Ho5Ge3C (P63/mcm)
functional: DFT-r2SCAN
bare plasma frequency ωpl: 1.98 eV
root-mean-square Fermi velocity: 2.15 ×10⁵ m/s
electrical resistivity times electron MFP: 30.0 ×10⁻¹⁶ Ω m²
smallest principal plasma frequency: 1.17 eV
maximum plasma energy ħω_p: 3.01 eV
ρλ product along the best axis: 14.3 ×10⁻¹⁶ Ω m²